BaNiGa2 [Cmcm], Cu_Ni center, on 1 of 8 sublattice sites by BEEF-vdW (remark: doubtful: it includes the strain energy of another functional's geometry) -> substitutional energy 0.33 eV
YSc4N5 [R-3m], C substituting for N (site 1 of 3), 1 in 15 by r2SCAN (remark: doubtful: the moment doesn't fit the electron count, so bands are partly filled on this k-mesh) -> net spin magnetization integrated over the cell 0.816 Bohr magnetons, largest local magnetic moment (spin contribution) 0.240 Bohr magnetons